First-principles data

crystal, symmetry, functional, result
hexagonal GaPtY, P-62m, WC, unit cell volume 173.2 Å³; number of atoms in the cell 9; volume per atom 19.24 Å³
sanmartinite (zinc tungstate), -, DFT (PBEsol), unit cell volume (Z = 2) 131.6 Å³
rhombohedral AgI3, R-3m, PBEsol0, unit cell volume (hexagonal axes) 455.1 Å³; number of formula units Z 3
tetragonal Na2KCsTe2, P4mm, PET-OMAD-S+D3(BJ) (machine-learned potential), unit cell volume (6 atoms) 206.0 Å³